| Formula | Theory | Remark | Result |
|---|---|---|---|
| Fm-3m Al(111) on Pm-3m Ni3Ge(111) | r²SCAN+rVV10 | - | W_sep 3.33 J/m²; minimum distance across the interface d_min 2.35 Å; CPD -0.88 eV |
| In(001) (I4/mmm) grown on Pd₄S(001) (P4̄2₁c) | r²SCAN+rVV10 | - | W_sep 3.12 J/m²; minimum distance across the interface d_min 2.55 Å; CPD -0.82 eV |
| Im-3m V(100) on Im-3m Fe(100), fit 2 | r²SCAN+rVV10 | - | W_sep 6.15 J/m²; minimum distance across the interface d_min 2.46 Å |
| Ge₃N₄(101̄0) (P31c) grown on MoSe₂(0001) (P6₃/mmc) | r²SCAN+rVV10 | - | W_sep 0.560 J/m²; minimum distance across the interface d_min 2.54 Å; interface dipole Δ 1.12 eV |
| Nb(110) (Im3̄m) grown on SnNb₂O₆(001) (C2/c) | r²SCAN+rVV10 | this method failed a lab check: work of separation | W_sep 2.43 J/m² |
| P63/mmc Zn(0001) on Fm-3m Ag(111) | r²SCAN+rVV10 | - | W_sep 1.73 J/m²; minimum distance across the interface d_min 2.69 Å; CPD -0.266 eV |
| Sc₃InN(110) (Pm3̄m) grown on Pr₂O₂Te(103) (I4/mmm) | r²SCAN+rVV10 | this method failed a lab check: work of separation | W_sep 1.36 J/m² |
| ScPt₃(111) (Pm3̄m) grown on MnF₂(101) (P4₂/mnm) | r²SCAN+rVV10 | this method failed a lab check: work of separation | W_sep 1.46 J/m² |
| LiYF₄(112)–Co(0001) interface | r²SCAN+rVV10 | this method failed a lab check: a work of adhesion's change between two substrates | W_sep 0.54 J/m²; work of adhesion Wad (at most 2γ_metal) 0.54 J/m²; equilibrium contact angle 142 deg |
| P4/mmm Sr2Nb5O9(001) on P6/mmm LaGa2(10-12) | r²SCAN+rVV10 | - | W_sep 2.13 J/m²; minimum distance across the interface d_min 2.42 Å; CPD 0.705 eV |
| PbZrO₃(001) (Pbam) grown on AgAlO₂(101̄0) (P6₃/mmc) | r²SCAN+rVV10 | - | W_sep 0.92 J/m²; minimum distance across the interface d_min 2.17 Å; interface dipole Δ -0.03 eV |
| CaP(101̄0) (P6̄2m) grown on OsP₂(001) (Pnnm) | r²SCAN+rVV10 | - | W_sep 2.15 J/m²; minimum distance across the interface d_min 2.25 Å; interface dipole Δ -2.25 eV |